Crystal & Space group & Theory & Result \\
\hline
ZnHfF6 & Fm-3m & PBE0 & volume of the conventional unit cell (Z = 4) 524.2 Å³ \\
Ni8 Ta1 V1 & Pmmm & PBEsol & volume of the conventional unit cell (10 atoms) 112.7 Å³ \\
Al1 O3 Ti1 & R32 & r²SCAN & volume of the conventional unit cell (hexagonal axes, Z = 6) 285.0 Å³ \\
BaBi2Al2O7 & R32 & r²SCAN & volume of the conventional unit cell (hexagonal axes) 638.1 Å³; number of atoms in the cell 36; volume per atom 17.72 Å³ \\
ordered KYSe$_{0.5}$S$_{1.5}$ & Cm & PET-OMat-S (machine-learned potential) & volume of the conventional unit cell (16 atoms) 438.4 Å³; volume per atom 27.40 Å³ \\
Ag3 In2 Na1 & P6mm & r²SCAN & volume of the conventional unit cell 133.6 Å³; number of atoms in the cell 6 \\
Ba2ZrTiO6 & Fm-3m & PBEsol & volume of the conventional unit cell 540.3 Å³; number of formula units Z 4 \\
L12 TaCo3 & Pm-3m & PBEsol & volume of the conventional unit cell 46.24 Å³; number of formula units Z 1; volume per atom 11.56 Å³ \\
Ag1 Cl6 Ir1 Na1 & P$\bar{3}$1c & r²SCAN & volume of the conventional unit cell (Z = 2) 414.0 Å³ \\
ordered Hg$_{0.25}$Zn$_{0.75}$S & R3m & Stillinger-Weber (force field) & volume of the conventional unit cell (hexagonal axes) 505.4 Å³; number of atoms in the cell 24 \\
WRh8 & I4/mmm & r²SCAN & volume of the conventional unit cell 250.2 Å³; number of atoms in the cell 18 \\
Al2PAs & P-4m2 & GFN1-xTB (tight binding) & volume of the conventional unit cell (4 atoms) 85.79 Å³; volume per atom 21.45 Å³ \\
Cu2 In2 S3 Se1 & C2 & PET-OMAD-S+D3(BJ) (machine-learned potential) & volume of the conventional unit cell 333.9 Å³; number of formula units Z 2; volume per atom 20.87 Å³ \\
As4 Cu2 La1 Sc1 & P4mm & r²SCAN & volume of the conventional unit cell (Z = 1) 150.9 Å³; volume per atom 18.86 Å³ \\
t-Te & - & PBE & volume of the conventional unit cell (3 atoms) 103.3 Å³; volume per atom 34.42 Å³ \\
Fe3 O6 U1 & R$\bar{3}$ & r²SCAN+rVV10 & volume of the conventional unit cell (hexagonal axes, 30 atoms) 360.3 Å³ \\
O8 Si3 Zr1 & C2/m & PBE & volume of the conventional unit cell 220.5 Å³; number of atoms in the cell 24; volume per atom 9.186 Å³ \\
Hf1 Li2 Pb1 Se4 & Pmm2 & LDA & volume of the conventional unit cell (Z = 1) 178.6 Å³; volume per atom 22.32 Å³ \\
B2 AlCo & Pm$\bar{3}$m & r²SCAN & volume of the conventional unit cell 22.44 Å³; number of formula units Z 1 \\
SrPtIr2O6 & C2/m & r²SCAN & volume of the conventional unit cell (Z = 2) 285.4 Å³ \\
InGaZnO4 & R3m & r²SCAN & volume of the conventional unit cell (hexagonal axes, Z = 3) 244.5 Å³; volume per atom 11.64 Å³ \\
Co1 Cu2 Se3 & P321 & r²SCAN+rVV10 & volume of the conventional unit cell 1149 Å³; number of formula units Z 11; volume per atom 17.41 Å³ \\
Cu5PdIn2SnSb & Pm & r²SCAN & volume of the conventional unit cell 173.0 Å³; number of formula units Z 1 \\
N5 Ta1 W2 & P2$_{1}$/c & r²SCAN & volume of the conventional unit cell 343.0 Å³; number of formula units Z 4; volume per atom 10.72 Å³ \\